orthorhombic Sr2Sn(001)/ilmenite-type CaSnO3(10-14) interface by r2SCAN+rVV10 => work of separation W_sep 1.41 J/m2, shortest distance across the interface 2.45 angstrom, dipole potential step across the interface -0.753 eV
ScInO3 [R3c, No. 161] by HSE06 => computed smallest direct gap 4.44 eV
Rh6Zn5Ge [Cmmm, No. 65] by r2SCAN => worst-axis ρ0λ 11.4 ×10⁻¹⁶ Ω m²
LiIn7Ge7O24(SO4) [P1, No. 1] by r2SCAN => computed band-gap energy 2.29 eV